Computed values

Within HSE, Li3BiBr3Cl3 (No. 157) is found to have a theoretical band gap of 4.54 eV.
Zn3H2Cl4 (No. 43) was studied in DD-RSH-CAM with spin-orbit coupling, where its theoretical band gap equals 8.56 eV.
Within GGA-PBEsol, KBi2 (No. 227) ((001) in-plane biaxial strain of +2.4%) is found to have a theoretical band gap of 0.00 eV. Experimentally, unstrained KBi2 (Fd-3m) has a band gap of 0 eV (a metal, no gap).
Within PBE+D3(BJ), NbTi2MoS8 (No. 187) (under uniaxial strain of +1.6% in the [11-20] direction, other dimensions fixed) is found to have a theoretical band gap of 0.00 eV.
Within LDA, Mg2Si (Fm-3m) (-2.25% biaxial strain in the (001) plane, other dimensions held) is found to have a theoretical band gap of 0.00 eV. Experiment gives unstrained Mg2Si (cubic, Fm-3m) a band gap of 0.77 eV.
Within r2SCAN+D4, NH4H2PSe2 (No. 67) is found to have a theoretical band gap of 2.28 eV.
Na2ClF (P4/mmm) was studied in BLYP, where its theoretical band gap equals 5.07 eV.